Calculated properties

Calculations on La₂NiSb₂ (space group P6₃/mmc, no. 194) with r2SCAN+rVV10 yield a solar absorptance of an opaque sample of 57 %, a luminous transmittance of a 10 nm thick film of 37 %, a hyperbolic bandwidth of 0.00 eV and an average interband dielectric loss factor ε″ over the 800–2500 nm band of 15. Calculations on RbAuTe (space group P63/mmc) with r2SCAN+rVV10 yield a solar absorptance of an opaque sample of 75 %, a luminous transmittance of a 10 nm thick film of 66 %, a hyperbolic bandwidth of 0.00 eV and an average interband dielectric loss factor ε″ over the 800–2500 nm band of 6.6. With r2SCAN+rVV10, we obtain for ordered HgTe₀.₅S₀.₅ (space group I4̄2d, no. 122) a solar absorptance of an opaque sample of 68 %, a luminous transmittance of a 10 nm thick film of 40 %, a hyperbolic bandwidth of 0.00 eV and an average interband dielectric loss factor ε″ over the 800–2500 nm band of 4.0. With r2SCAN meta-GGA, we obtain for Ru₂HfSn (space group P4/mmm, no. 123) a solar absorptance of an opaque sample of 52 %, a luminous transmittance of a 10 nm thick film of 25 %, a hyperbolic bandwidth of 0.00 eV and an average interband dielectric loss factor ε″ over the 800–2500 nm band of 26. With r2SCAN+rVV10, we obtain for Cs₂Bi₃ (space group Fmmm, no. 69) a solar absorptance of an opaque sample of 65 %, a luminous transmittance of a 10 nm thick film of 53 %, a hyperbolic bandwidth of 0.00 eV and an average interband dielectric loss factor ε″ over the 800–2500 nm band of 11. Calculations on MgPdTe (space group Pnma) with r2SCAN meta-GGA yield a solar absorptance of an opaque sample of 62 %, a luminous transmittance of a 10 nm thick film of 41 %, a hyperbolic bandwidth of 0.00 eV and an average interband dielectric loss factor ε″ over the 800–2500 nm band of 7.6. Calculations on Ti₄Ru₇Ge₆ (space group Im3̄m, no. 229) with r2SCAN meta-GGA yield a solar absorptance of an opaque sample of 41 %, a luminous transmittance of a 10 nm thick film of 15 % and an average interband dielectric loss factor ε″ over the 800–2500 nm band of 39. With r2SCAN+rVV10, we obtain for Ba₃Cu₂Zn₂Sb₄ (space group P3̄m1, no. 164) a solar absorptance of an opaque sample of 59 %, a luminous transmittance of a 10 nm thick film of 29 %, a hyperbolic bandwidth of 0.00 eV and an average interband dielectric loss factor ε″ over the 800–2500 nm band of 1.4. Calculations on Ba3Zn2Ge3 (space group Cmcm) with r2SCAN meta-GGA yield a solar absorptance of an opaque sample of 49 %, a luminous transmittance of a 10 nm thick film of 18 %, a hyperbolic bandwidth of 0.00 eV and an average interband dielectric loss factor ε″ over the 800–2500 nm band of 14. Calculations on CsYbAlSe₃ (space group Cmcm, no. 63) with r2SCAN+rVV10 yield a solar absorptance of an opaque sample of 84 %, a luminous transmittance of a 10 nm thick film of 85 %, a hyperbolic bandwidth of 0.00 eV and an average interband dielectric loss factor ε″ over the 800–2500 nm band of 1.8. Calculations on Rb₃Ag₄Br₉ (space group R3̄m, no. 166) with r2SCAN+rVV10 yield a solar absorptance of an opaque sample of 74 %, a luminous transmittance of a 10 nm thick film of 94 %, a hyperbolic bandwidth of 0.00 eV and an average interband dielectric loss factor ε″ over the 800–2500 nm band of 6.1.